[r²SCAN] GaZn3Au4 in I4/mmm: electron occupation of the 5d subshell per gold atom = 9.7, barycentre of the filled part of the Au 5d band referenced to the Fermi energy = -5.29 eV, electron occupation of the 3d subshell per zinc atom = 10, barycentre of the filled part of the Zn 3d band referenced to the Fermi energy = -8.05 eV, electron occupation of the 4s subshell per gallium atom = 1.5, barycentre of the filled part of the Ga 4s band referenced to the Fermi energy = -7.00 eV
[r²SCAN] ZnPd14V in P4/mmm: absolute value of the nuclear quadrupole coupling constant of zinc = 0.519 MHz, max. NQR freq. (Zn) = 0.156 MHz
[r²SCAN] (110)-oriented Na6(PO4)2·H2O surface in C2/c, top layer a half-occupied layer of O, then a half-occupied layer of O and H: surface energy σ = 0.65 J/m²
[r²SCAN] LaSnSbO6 in P312: optical dielectric constant = 3.69, ionic dielectric constant = 9.94, refraction index = 1.92, optical anisotropy Δn = 0.077, normal-incidence reflectance below the band gap = 0.099, electronic polarizability αe = 14.5 Å³ per formula unit
[r2SCAN+rVV10] InK2Te2 in Cmc21: N(EF) = 0.11 per eV per atom
[r²SCAN] (100)-oriented WTi surface in P21/m, top layer Ti, then W, Ti and W: WF = 3.62 eV
[r²SCAN] W2SiP in P4mm (remark: without LO-TO splitting): highest phonon wavenumber at q = 0 (without LO–TO splitting) = 378 cm-1
[r²SCAN] NpU3Tl2O12 in R-3m, 237Np Mössbauer resonance: Np isomer shift δ (vs. NpAl2) = -10 mm/s
[r2SCAN+rVV10] C20H40N4P2 in P-1: E_form = -0.12 eV per atom
[HSE06] Zn4Se2STe in I-42m (remark: doubtful: it includes the strain energy of another functional's geometry): ΔH_mix relative to Zn4Se3Te (I-42m) and Zn4S3Te (I-42m) = -2.052 meV/atom
[r2SCAN+U] Mn2P3O11 in P-1: electron occupation of the 3d subshell per manganese atom = 4.8, centre of gravity of the occupied Mn 3d states with respect to the top of the valence band = -4.31 eV, electron occupation of the 3p subshell per phosphorus atom = 1.1, centre of gravity of the occupied P 3p states with respect to the top of the valence band = -6.03 eV, electron occupation of the 2p subshell per oxygen atom = 5.0, centre of gravity of the occupied O 2p states with respect to the top of the valence band = -3.77 eV
[r²SCAN] TiPt9Zn2 in P4/mmm: real dielectric function ε1(633 nm) = 3.9, Im(ε) at 633 nm = 47
[r²SCAN] GaNiLa in Pnma: Fermi-level DOS projected onto La 5d orbitals (per eV per La atom) = 0.62, Fermi-level DOS projected onto La 4f orbitals (per eV per La atom) = 0.080, Fermi-level DOS projected onto Ni 3d orbitals (per eV per Ni atom) = 0.50, Fermi-level DOS projected onto Ga 4s orbitals (per eV per Ga atom) = 0.023, Fermi-level DOS projected onto Ga 4p orbitals (per eV per Ga atom) = 0.50
[r²SCAN] tristrontium silicate in P4/ncc: E_form = -3.22 eV per atom
[BLYP] Heusler InMnCu2: spin magnetic moment μS on the manganese atom = 3.68 Bohr magnetons
[r²SCAN] TiHf5N5 in C2/m: net spin moment = 0.00 μB/atom
[r²SCAN] Ga2CuAgSe4 in I-4, 300 K: lattice thermal conductivity along the a axis within a single 100 nm grain = 1.3 W/m·K, lattice thermal conductivity κL of an individual 100 nm crystallite along the b axis = 1.3 W/m·K, grain-interior phonon thermal conductivity parallel to c at 100 nm grain size = 1.1 W/m·K
[r2SCAN+rVV10] Bi2In5Te in Cm: electric field gradient (EFG) Vzz at bismuth nuclei = 23.2 ×10²¹ V/m², bismuth electric field gradient (EFG) asymmetry parameter = 0.64, absolute value of the nuclear quadrupole coupling constant of bismuth = 236 MHz, max. NQR freq. (Bi) = 38.0 MHz, electric field gradient (EFG) Vzz at tellurium nuclei = -5.74 ×10²¹ V/m², tellurium electric field gradient (EFG) asymmetry parameter = 0.18
[HSE06] ordered BeSe0.4Te0.6 in I-4m2, at p = 3 GPa: computed lowest direct bandgap = 2.573 eV
[r²SCAN] AlGa3Pt4Ca2 in P-4m2: N(EF) = 0.41 per eV per atom
[HISS] CsHg2GaSe4, (001) film, about 9 Å thick (on the ordered crystal's own axes), with Cd for the outermost Hg: computed lowest direct bandgap = 3.008 eV
[MACE-MPA-0 (machine-learned potential)] FeRuPt4Ni4 in P4mm, -0.75% biaxial strain in the (110) plane: strain energy = 1.390 meV/atom, average in-plane stress (tensile positive) = -2.250 GPa
[r²SCAN] Sc2ReSi2 in P4/mbm: N(EF) with SOC = 0.41 per eV per atom
[LDA] BiInNa2I6 in R3, biaxial ε∥ = -1%, (0001) plane: computed lowest direct bandgap = 1.645 eV
[r2SCAN shifted to the HSE06 gap] YBa4SbO8 in Cmmm: E_onset (direct absorption, α = 1/μm) = 5.26 eV, computed absorption onset relative to the band gap = 0.57 eV, E_onset (direct absorption, α = 10/μm) = 6.11 eV, absorption coefficient at 589 nm from direct transitions = 0.00 per μm, theoretical maximum power conversion efficiency of a 0.5 μm thick solar cell from direct absorption = 0.0 %
[r2SCAN+U] PuLaCs2O6 in Fm-3m: computed electronic band gap = 2.05 eV
[r²SCAN] ZnSc2YC in P4/mmm: compression modulus = 91 GPa
[r²SCAN] PdNi6Co in P4/mmm: average imaginary part of the interband relative permittivity (800–2500 nm) = 40
[HSE06+D3(BJ)] TaNb2MoS8 in Pmm2, neutral Nb vacancy (site 1 of 2), 24-atom cell: electronic DOS in a window of about ±0.4 eV centered on the Fermi energy = 0.341 states/eV per atom
[HSE06+D3] Mo3WSe4Te4 in Cm, 2D sheet, 2-layer slab (remark: doubtful): surface IP = 5.86 eV
[HSE06] PuAgNaSe3 in Cmcm: computed smallest valence-to-conduction band separation at the same k-point = 1.04 eV
[r²SCAN] AlCaBa2 in Imm2: net spin moment = 0.01 μB/atom